1. NbIr$_3$ (space group Pm$\bar{3}$m, cubic): PBEsol E$_{form}$ -0.63 eV/atom
2. Sn$_5$Ge$_4$Si (space group Imm2, orthorhombic): LDA (remark: doubtful: it includes the strain energy of another functional's geometry) E$_{form}$ 0.07 eV/atom
3. InZrCu$_4$ (space group F$\bar{4}$3m, cubic): MS0 E$_{form}$ -0.20 eV/atom
4. BaSrLa$_4$Be$_2$O$_{10}$ (space group P2$_1$, monoclinic): r²SCAN E$_{form}$ -3.36 eV/atom